First-principles data

Rb₃MgCl₅ (space group I4/mcm) was studied in r2SCAN + spin-orbit coupling, where its r2SCAN band gap with spin-orbit coupling equals 5.23 eV.
Ba₂RhO₄ (space group I4₁/acd) was studied in r2SCAN meta-GGA (remark: metallic, and in good metals electrons carry most of the heat), where its Pugh ratio (K/G) equals 2.35, its longitudinal wave velocity equals 5.16 km s⁻¹, its shear sound velocity equals 2.69 km s⁻¹, its average elastic wave velocity vm equals 3.01 km s⁻¹, its Debye temperature (ΘD) equals 361 K and its amorphous limit of the lattice thermal conductivity equals 0.95 W/(m K).
Within r2SCAN+rVV10, Gd₂ZnSb₄ (space group P4̄m2) is found to have a n(Sb 5s) per atom summed over filled states of 1.6, a centre of gravity of the occupied Sb 5s states with respect to the Fermi energy of -9.31 eV, a n(Sb 5p) per atom summed over filled states of 3.6 and a centre of gravity of the occupied Sb 5p states with respect to the Fermi energy of -2.69 eV.
cordylite-(Ce) NaBaCe₂(CO₃)₄F was studied in r2SCAN+U (remark: without LO-TO splitting), where its maximum zone-center phonon frequency (no LO-TO splitting) equals 1491 1/cm.
The point defect Si_Al in Sr₂GaAlSe₅ (space group Cmc2₁) was studied in r2SCAN+rVV10 with HSE06 band edges, where its unpaired electron count at charge +1 equals 0.00, its unpaired electron count at charge 0 equals 1 and its unpaired electron count at charge -1 equals 0.00.
melt-quenched amorphous As₀.₃₁Ge₀.₂₈Se₀.₂₅Te₀.₁₆ was studied in r2SCAN+rVV10 (remark: a learned potential made the glass), where its density equals 4.830 g/cm^3, its E equals 24.937 GPa, its average CN equals 2.887, its bond length averaged over all bonds equals 2.496 angstrom and its formation energy equals -0.014 eV/atom.
Within r2SCAN+rVV10, Cs₂RuBr₅Cl (space group I4mm) is found to have a separation of the two highest valence bands in the VBM spin channel of 0.50 eV.
Within r2SCAN meta-GGA, LiAm₂RuO₆ (space group P2₁/c) is found to have an energy above hull (E_hull) of 25 meV/atom, a cohesive energy of 5.39 eV/atom, a density of 9.78 g/cm^3 and a formation energy per atom including spin-orbit coupling of -2.481 eV/atom.
Sn₂Hg₃Se₂Te₃ (space group R3m) was studied in PET-OMat-S (machine-learned potential), where its min. optical phonon freq. at Γ (imag. as negative) equals -39.09 1/cm.
MgZr₂Se₄ (space group P2/m) was studied in r2SCAN meta-GGA, where its n(Zr 4d) per atom summed over filled states equals 2.9, its n(Se 4p) per atom summed over filled states equals 4.7 and its centre of gravity of the occupied Se 4p states with respect to the Fermi energy equals -4.12 eV.
Within r2SCAN meta-GGA, MnNi₅Zn₄ (space group P4/mmm) is found to have a real part of the dielectric function at 633 nm of -6.7 and an imaginary part of the relative permittivity at 633 nm of 15.
The (010) surface of Ti3CuSi3 (space group Cmcm) was studied in r2SCAN meta-GGA, where its surface formation energy equals 1.9 J/m2.
A (100) slab of HBO₂ (space group Pca2₁) was studied in r2SCAN+rVV10, where its surface formation energy equals 0.5 J/m2.
Within r2SCAN meta-GGA, Ba₄PtAg (space group P4/mmm) is found to have a small-sphere absorption in water over the 400–700 nm range of 34 μm²/μm³ and a small-sphere absorption in water over the 700–1350 nm range of 7.4 μm²/μm³.
Within r2SCAN meta-GGA, AgI (space group F4̄3m) (on the r2SCAN+rVV10 structure) is found to have an ion-clamped dielectric constant of 4.71. Experiment gives AgI (F-43m) an electronic permittivity of 4.9 (zincblende).
The (Al_Si + Hᵢ) complex in zircon-type HfSiO₄ was studied in HSE06 hybrid DFT, where its (1+/0) charge transition level above the VBM equals 0.25 eV, its (1+/0) charge transition level below the CBM equals 6.99 eV, its (0/2-) charge transition level above the VBM equals 5.29 eV and its (0/2-) charge transition level below the CBM equals 1.95 eV.
Within r2SCAN meta-GGA, Pd₁₃Se₂ (space group P1̄) is found to have an elastic modulus c45 of 4.2 GPa, an elastic modulus c46 of -0.7 GPa and an elastic modulus c56 of -7.0 GPa.
In on Cd's site in Mg2CdSeS2 (space group Cmc21) (in the growth that favours it most) was studied in r2SCAN+rVV10 with HSE06 band edges (remark: further charges may be stable), where its formation energy at the VBM for charge state +1 equals -1.90 eV and its formation energy at the VBM for charge state -1 equals 4.12 eV.
Within r2SCAN+rVV10, melt-quenched amorphous zirconium hafnium oxide (Hf/(Zr+Hf) = 0.46) (remark: a learned potential made the glass) is found to have a density of 7.140 g/cm^3, an E of 131.815 GPa, an avg. CN of cations of 6.385, a bond length averaged over all bonds of 2.118 angstrom and a formation energy of -3.667 eV/atom.
FeNi₂Pt₆ (space group Fmmm) was studied in r2SCAN meta-GGA, where its Fe 3d contribution to N(EF) in states per eV per Fe atom equals 0.21, its Ni 3d contribution to N(EF) in states per eV per Ni atom equals 0.76 and its Pt 5d contribution to N(EF) in states per eV per Pt atom equals 0.41.
Within r2SCAN meta-GGA, LiAcP4O12 (space group C2/c) is found to have a n(Ac 6d) per atom summed over filled states of 1.0, an occupied Ac 6d band centre relative to the VBM of -3.04 eV, a n(Ac 5f) per atom summed over filled states of 0.4, an occupied Ac 5f band centre relative to the VBM of -2.14 eV, a n(P 3p) per atom summed over filled states of 1.1 and an occupied P 3p band centre relative to the VBM of -5.29 eV.
CaLaCoNbO6 (space group Pc) was studied in r2SCAN+U, where its largest on-site spin moment (sphere-integrated) equals 2.62 Bohr magnetons and its energy difference E_non-AM − EAM between the most stable non-altermagnetic and altermagnetic orders equals -5.1 meV per magnetic atom.
Electrons in K₂Ba₃Cu₂Sb₂S₁₀ (space group C2/m) was studied in r2SCAN + spin-orbit coupling, where its Seebeck coefficient α for a doping density of 1e+18/cm³ at 600 K equals -671 μV/K, its Seebeck coefficient α for a doping density of 1e+19/cm³ at 600 K equals -473 μV/K, its Seebeck coefficient α for a doping density of 1e+20/cm³ at 600 K equals -278 μV/K and its Seebeck coefficient α for a doping density of 1e+21/cm³ at 600 K equals -99 μV/K.
Within r2SCAN+rVV10, anatase-type ZrO₂ (space group I4₁/amd) is found to have an E_form of -3.7 eV/atom. Experiment gives ZrO2 (baddeleyite, P21/c) a formation enthalpy of -258.2 kcal/mol.
Within r2SCAN meta-GGA, Ga₄GeSb₂Se (space group I4̄) is found to have a shear modulus G of 35 GPa and an E of 87 GPa.
Within HSE06 hybrid DFT, the point defect C_N in K-phase YSiO₂N (space group C2/c) (site 8f at 0.04 0.05 0.87) (remark: By its imaginary polar vibration the perfect crystal would distort at 0 K, and these numbers are for the undistorted form) is found to have a (3+/2+) charge transition level above the VBM of 1.31 eV, a (3+/2+) charge transition level below the CBM of 4.46 eV, a (0/1-) charge transition level above the VBM of 2.32 eV and a (0/1-) charge transition level below the CBM of 3.45 eV.
The point defect Co_Al in monoclinic AlNbO₄ (space group C2/m) was studied in r2SCAN, against HSE06's band edges, where its donor transition level below the conduction band minimum equals 3.47 eV, its acceptor level above the VBM equals 3.49 eV and its ionization energy of the deepest defect level, measured from the nearer band edge equals 1.64 eV.
CsCaUCl₆ (space group P3̄1c) was studied in r2SCAN+U, where its average electron effective mass equals 11.00 m0.
Fm-3m Pt(111) on F-43m InP(110), fit 4 was studied in r2SCAN+rVV10, where its shortest film–substrate distance equals 2.20 angstrom and its interface dipole (ID) equals 1.70 eV.
Within r2SCAN meta-GGA, Zr₃CoAl₃Ge₂ (space group P6̄2m) is found to have an imaginary part of the interband dielectric function at 3 eV of 19 and an imaginary part of the interband dielectric function at 5 eV of 13.
Within WC, ZrVPt₄Ga₂ (space group P3̄m1) (2 + 2 superlattice) (remark: doubtful: it includes the strain energy of another functional's geometry) is found to have an E_form of -0.7 eV/atom.
CaCu₂Ga₅ (space group Immm) was studied in r2SCAN meta-GGA, where its unscreened plasma energy of the conduction electrons equals 5.66 eV, its smallest principal value of unscreened ħω_p equals 4.92 eV, its lowest plasmon energy ħω_pl equals 13.86 eV, its localised surface plasmon Q factor (−ε1/ε2) for 633 nm light equals 0.26, its solar-weighted absorptance of an optically thick sample equals 31 % and its visible light transmittance of a 10 nm film equals 12 %.